First-principles data

[r2SCAN meta-GGA] La₄O₁₂Ti₃(112̄6) slab (space group R3̄): specific surface energy = 1.14 J/m2
[r2SCAN with HSE06 band edges] ZrAg contact on SiGe(001) (remark: this method failed its lab check): Φ_Bn = 0.49 eV, Φ_Bp = 0.54 eV
[HSE06 hybrid DFT] TiNiCuSi2 (space group I-4m2), on the lattice of ZrNiCuSi2: D(E) averaged from about 0.2 eV below to about 0.2 eV above E_F = 0.274 states/eV per atom
[r2SCAN+rVV10] BiTi₈O₇(010) (Cmmm)/SrSn(001) (Cmcm): work of separation (WoS) = 0.888 J/m2, minimum distance across the interface d_min = 2.70 angstrom, CPD = -0.332 eV
[r2SCAN meta-GGA] ScCoAsH (space group P4/nmm): formation energy = -0.71 eV/atom
[r2SCANh] AgB₇Ga₂₄N₃₂ (space group P1) (remark: the magnetic order is undecided): magnetization M = 0.03 μB/atom
[r2SCAN+rVV10] (In₂O₃)₀.₇₃₉(ZnO)₀.₂₆₁ glass (remark: a learned potential made the glass; this method failed its lab check; its conductivities tend to be low): Allen–Feldman κ at 600 K = 0.874 W/m·K
[r2SCAN meta-GGA] hexagonal zinc selenide, neutral Se vacancy, Se-rich: defect formation energy = 3.96 eV